Calculated properties

- orthorhombic TaLiO3 (space group No. 63): r2SCAN tantalum 5d occupation number per atom 2.3, Ta 5d-band center vs. VBM (occupied states) -3.70 eV, oxygen 2p occupation number per atom 5.0, O 2p-band center vs. VBM (occupied states) -2.24 eV
- P4/mmm TiAl (001)/P-1 HfZrO4 (101) [baddeleyite (-101)] interface: r2SCAN+rVV10 with HSE06 band edges (remark: this method failed a lab check: a barrier's change between two metals on one substrate) Schottky barrier Φn 0.65 eV, Schottky barrier Φp 4.72 eV
- L12 Pt3Fe, -0.8% biaxial strain in the (001) plane: PBEsol (remark: not the ground state) density of states within about 0.2 eV of the Fermi energy 1.200 states/eV per atom, ⟨vF⟩ 3.051 10⁵ m/s, degree of spin polarisation around EF -42.15 %, highest spin moment of any atom 3.184 μB, magnetocrystalline anisotropy energy density (positive for an easy axis) 1.428 MJ/m³, E(ε) − E(0) 2.009 meV atom⁻¹; vs experimental value: Pt3Fe (chemically disordered, Fm-3m): magnetic anisotropy constant 0.006 MJ/m³ (film, uniaxial Ku, disordered by ion irradiation); unstrained Pt3Fe (Pm-3m): ordered moment 3.3 μB (for Fe)
- IrPTe (space group Pbca): r2SCAN + SOC (remark: The undoped crystal's own electrons and holes change the coefficient by 10 μV/K or more up to 10¹⁸ per cm³ at 900 K, and the second set's often at heavier doping and lower temperature too. Those values hang on the gap, and on giving electrons and holes the same relaxation time. r2SCAN usually makes a gap too narrow. HSE06 gives these bands a gap of 1.54 eV) intrinsic Seebeck coefficient at 600 K -86 μV K⁻¹, intrinsic Seebeck coefficient at 900 K -62 μV K⁻¹